At the r2SCAN level, Mg2Co3Si [R-3m] shows a shear modulus μ of 77.0 GPa, a Young's modulus (Y) of 193 GPa, a transverse contraction ratio of 0.25, a ρ of 5.30 g/cm3, a bulk modulus B of 129 GPa and an AU of 0.41.
According to r2SCAN, cubic Laves phase LuIr2 has a shear modulus μ of 101 GPa, a Young's modulus (Y) of 265 GPa, a transverse contraction ratio of 0.31, a ρ of 17.9 g/cm3, a bulk modulus B of 226 GPa and an AU of 0.23.
According to r2SCAN, Sr3ZnNb2O9 [P-3m1] has a shear modulus μ of 67 GPa and a Young's modulus (Y) of 175 GPa.
According to r2SCAN+rVV10, LiZn3Sc2S6 [P3m1] has a shear modulus μ of 37 GPa and a Young's modulus (Y) of 95 GPa.